| formula | symmetry | system | theory | remark | final-state energy for NH₃ dissociation onto adjacent sites (r2SCAN) [eV] |
|---|---|---|---|---|---|
| Rb2MnTe2 | Ibam | (010) surface | r²SCAN | on (010), N next to Rb, H to Te | 2.25 |